Calculated properties

In0.4375Al0.5625As/Al0.125Ga0.875As on AlAs0.875Sb0.125(001) was studied in HSE06 + SOC, where its electron barrier from the first layer into the second equals -0.183 eV, its hole barrier from the first layer into the second equals -0.206 eV, its calculated first layer's gap equals 1.643 eV and its calculated second layer's gap equals 1.254 eV.

an In<sub>0.6875</sub>Ga<sub>0.3125</sub>As<sub>0.5</sub>P<sub>0.5</sub>/InP heterostructure (substrate: InP(110)) was studied in HSE06 + SOC, where its electron barrier from the first layer into the second equals 0.178 eV, its hole barrier from the first layer into the second equals 0.279 eV, its calculated first layer's gap equals 0.928 eV and its calculated second layer's gap equals 1.384 eV.

an AlAsSb (62.5% Sb)/InAsP (50% P) heterostructure (substrate: GaSb(001)) was studied in HSE06 + SOC, where its electron barrier from the first layer into the second equals -0.903 eV, its hole barrier from the first layer into the second equals 0.187 eV, its calculated first layer's gap equals 1.326 eV and its calculated second layer's gap equals 0.610 eV.

an In<sub>0.5625</sub>Al<sub>0.25</sub>Ga<sub>0.1875</sub>As/In<sub>0.8125</sub>Al<sub>0.1875</sub>As<sub>0.9375</sub>P<sub>0.0625</sub> heterostructure (substrate: InP(001)) was studied in HSE06 + SOC, where its electron barrier from the first layer into the second equals -0.104 eV, its hole barrier from the first layer into the second equals -0.076 eV, its calculated first layer's gap equals 0.981 eV and its calculated second layer's gap equals 0.801 eV.

a Hg<sub>0.25</sub>Cd<sub>0.6875</sub>Mg<sub>0.0625</sub>Te/InAlSb (75% In) heterostructure (substrate: InSb(110)) was studied in HSE06 + SOC (remark: this method failed a lab check: barrier for electrons), where its electron barrier from the first layer into the second equals -0.0585 eV.

a GaAs/InAlP (31.25% In) heterostructure (substrate: GaAs(110)) was studied in HSE06 + SOC, where its electron barrier from the first layer into the second equals 0.050 eV, its hole barrier from the first layer into the second equals 0.817 eV, its calculated first layer's gap equals 1.304 eV and its calculated second layer's gap equals 2.172 eV.

Within a dielectric-dependent hybrid + SOC, a BaZrO<sub>3</sub>/BaZr<sub>0.75</sub>Sn<sub>0.25</sub>O<sub>3</sub> heterostructure (substrate: BaZr<sub>0.75</sub>Sn<sub>0.25</sub>O<sub>3</sub>(001)) (remark: this method failed a lab check: barrier for electrons) is found to have an electron barrier from the first layer into the second of 0.216 eV.

a SiSn (3.125% Sn)/Ge heterostructure (substrate: Si(001)) was studied in HSE06 + SOC, where its electron barrier from the first layer into the second equals 0.405 eV, its hole barrier from the first layer into the second equals -0.921 eV, its calculated first layer's gap equals 0.971 eV and its calculated second layer's gap equals 0.455 eV.

Within a dielectric-dependent hybrid + SOC, a BaZrO<sub>3</sub>/BaZr<sub>0.25</sub>Sn<sub>0.75</sub>O<sub>3</sub> heterostructure (substrate: BaZrO<sub>3</sub>(001)) (remark: this method failed a lab check: barrier for electrons) is found to have an electron barrier from the first layer into the second of -0.878 eV.

Within HSE06 + SOC, a CdSTe (37.5% Te)/ZnCdSe (6.25% Zn) heterostructure (substrate: GaSb(001)) is found to have an electron barrier from the first layer into the second of -0.185 eV, a hole barrier from the first layer into the second of 0.290 eV, a calculated first layer's gap of 1.297 eV and a calculated second layer's gap of 1.402 eV.

Within HSE06 + SOC, an InP/In<sub>0.8125</sub>Al<sub>0.1875</sub>As<sub>0.0625</sub>P<sub>0.9375</sub> heterostructure (substrate: InP(001)) is found to have an electron barrier from the first layer into the second of 0.222 eV, a hole barrier from the first layer into the second of 0.024 eV, a calculated first layer's gap of 1.384 eV and a calculated second layer's gap of 1.630 eV.

an InAsP (81.25% P)/InAsP (37.5% P) heterostructure (substrate: InAs<sub>0.3125</sub>P<sub>0.6875</sub>(001)) was studied in HSE06 + SOC, where its electron barrier from the first layer into the second equals -0.199 eV, its hole barrier from the first layer into the second equals -0.234 eV, its calculated first layer's gap equals 1.120 eV and its calculated second layer's gap equals 0.686 eV.

an AlGaN (62.5% Al)/AlGaN (12.5% Al) heterostructure (substrate: AlN(0001)) was studied in HSE06 + SOC, where its electron barrier from the first layer into the second equals -0.620 eV, its calculated first layer's gap equals 4.692 eV and its calculated second layer's gap equals 3.584 eV.

Within HSE06 + SOC, an InAlP (93.75% In)/In<sub>0.4375</sub>Al<sub>0.125</sub>Ga<sub>0.4375</sub>As heterostructure (substrate: InP(001)) is found to have an electron barrier from the first layer into the second of -0.227 eV, a hole barrier from the first layer into the second of -0.419 eV, a calculated first layer's gap of 1.483 eV and a calculated second layer's gap of 0.837 eV.

an InGaP (37.5% In)/InAlP (56.25% In) heterostructure (substrate: GaAs(001)) was studied in HSE06 + SOC, where its electron barrier from the first layer into the second equals 0.003 eV, its hole barrier from the first layer into the second equals 0.249 eV, its calculated first layer's gap equals 1.951 eV and its calculated second layer's gap equals 2.203 eV.

Within HSE06 + SOC, an In<sub>0.1875</sub>Ga<sub>0.8125</sub>As<sub>0.3125</sub>Sb<sub>0.6875</sub>/GaAsSb (81.25% Sb) heterostructure (substrate: GaSb(001)) is found to have an electron barrier from the first layer into the second of 0.113 eV, a hole barrier from the first layer into the second of -0.030 eV, a calculated first layer's gap of 0.288 eV and a calculated second layer's gap of 0.371 eV.